When NbZn (P21/m) (on the lattice of MoZn) is calculated with AM05, the calculated E_gap is 0.0 eV.
We ran r²SCAN on Fe2PtCu (Cmmm) and found that its worst-axis resistivity scaling figure of merit ρ_0 × λ is 10.5 ×10⁻¹⁶ Ω m² and its spin polarisation of the current is 52 %.
When Na2LaGe4 (Immm) is calculated with r²SCAN, the magnetic moment is 0.0 μB/atom.
We ran GGA-PBEsol on MgHfO3 (R3c) (remark: doubtful) and found that its c-axis lattice thermal conductivity at 300 K is 12.27 W/mK.
When CoPt5 (P4/mmm) is calculated with GGA-PBEsol, the current-weighted carrier mean free path ℓ (300 K) is 6.8 nm and the net majority-spin polarisation of the electric current is 27 %.
We ran r²SCAN + SOC on holes in NiHf2S4 (Cm) (remark: The undoped crystal's own electrons and holes change the coefficient by 10 μV/K or more up to 10¹⁸ per cm³ at 300 K, up to 10¹⁹ at 600 K and up to 10²⁰ at 900 K, and the second set's often at heavier doping and lower temperature too. Those values, of which some even have their sign reversed, hang on the gap, and on giving electrons and holes the same relaxation time. r2SCAN usually makes a gap too narrow. HSE06 gives these bands a gap of 0.88 eV) and found that its peak τ-scaled power factor σS²/τ at 300 K under the constraint abs(S) ≥ 100 μV K⁻¹ is 3.0 ×10¹⁰ W/(m K² s) and its peak τ-scaled power factor σS²/τ at 600 K under the constraint abs(S) ≥ 100 μV K⁻¹ is 16 ×10¹⁰ W/(m K² s).
We ran r²SCAN+rVV10 on SrZrBi2 (R-3m) and found that its λ_dip (reflectance) is 570 nm and its reflectance at the local minimum of the reflection spectrum is 32 %.
When Mg3MnO4 (Cmmm) is calculated with HSE, the max. abs. magnetic moment per Mn atom (within atomic spheres) is 4.22 μB.
We ran HSE on antimony occupying the arsenic site at the boundary between the In0.5Al0.5As layer and the underlying In0.5Ga0.5As(001) (impurity sheet density 1.44×10¹⁴ cm⁻²) and found that its ΔE_seg (In0.5Ga0.5As bulk → interface) is 0.00 eV, its ΔE_seg (In0.5Al0.5As bulk → interface) is -0.12 eV, its solute energy within In0.5Al0.5As referenced to that within In0.5Ga0.5As is 0.12 eV and its shift in band alignment of In0.5Al0.5As with respect to In0.5Ga0.5As is 0.00 eV.
When Ni3Pt13 (Amm2) is calculated with r²SCAN, the maximum atomic magnetic moment μ_max is 1.16 μB, the magnetisation μ_0M is 0.34 T, the magnitude of the spin polarization at the Fermi level is 41 % and the energy of the lowest non-ferromagnetic order relative to the ferromagnetic state is 7 meV per magnetic atom.
When YPaN2Te (I4mm) is calculated with r²SCAN, the Bader partial charge averaged over Y sites is 2.00 e, the Bader partial charge averaged over Pa sites is 2.45 e, the Bader partial charge averaged over N sites is -1.62 e and the Bader partial charge averaged over Te sites is -1.21 e.
We ran GGA-PBEsol on CoRh6Ag (P4/mmm) (remark: not the ground state) and found that its volume per atom is 14 Å³ per atom.
We ran r²SCAN+rVV10 with HSE06 band edges on an Al vacancy (V_{Al}) in Ag3InAl2Se6 (I-4) (2d site at (0, 0.5, 0.75)) and found that its (-2/-3) defect level above the top of the valence band is 1.41 eV and its (-2/-3) defect level below the bottom of the conduction band is 0.40 eV.
When La9In3O2 (P-3m1) is calculated with r²SCAN, the volume per atom is 29 Å³ per atom.
We ran phonons alone in r²SCAN, at 300 K on VCoB3 (Cmcm) and found that its r2SCAN electron mean free path at 300 K, including any spin-orbit correction is 10.4 nm and its resistivity due to electron-phonon scattering at 300 K is 15.66 micro-ohm cm.
When Rh4Sb3AsSe4 (R3) is calculated with HSE, the ΔE_f is -0.8 eV per atom.
We ran r²SCAN+rVV10 on the SrCd2Sb2 (10-12) surface (P-3m1) (terminated by a half-occupied layer of Sr over Cd) and found that its surface energy σ is 0.7 J m-2.
When AlPSe3 (C2/m) is calculated with r²SCAN+rVV10, the volume per atom is 26 Å³ per atom.
We ran r²SCAN on CoIrPt6 (I4/mmm) and found that its worst-axis resistivity scaling figure of merit ρ_0 × λ is 27.5 ×10⁻¹⁶ Ω m².
We ran HSE on Ba2Co3IrCu2 (Pm) (remark: doubtful) and found that its ΔE_f is 0.0 eV per atom.
When AgHfGe2O7 (C2) is calculated with r²SCAN, the magnetic moment is 0.0 μB/atom.
We ran r²SCAN on CsGdW2O8 (P-3m1) and found that its magnitude of the Gd quadrupole coupling constant is 223 MHz, its highest NQR transition frequency for Gd is 112 MHz, its zz component of the W electric-field-gradient tensor in its principal axis system is 3.14 ×10²¹ V/m² and its quadrupole asymmetry parameter for tungsten is 0.00.
We ran r²SCAN on AgAlGe2O6 (C2/c) and found that its electron density-of-states effective mass is 0.41 m0, its effective density of states in the conduction band at 300 K is 6.7e+18 cm⁻³, its energy separation to the next conduction band is 2.31 eV, its m_h is 4.6 m0, its valence-band density-of-states effective mass is 4.2 m0 and its N_v at 300 K is 2.2e+20 cm⁻³.
When In5Ga2SbN8 (P3m1) (on the lattice of In5Ga2AlN8) is calculated with GGA-PBEsol, the density of electronic states g(E) within roughly 0.4 eV on either side of the Fermi level is 0.132 states/eV per atom.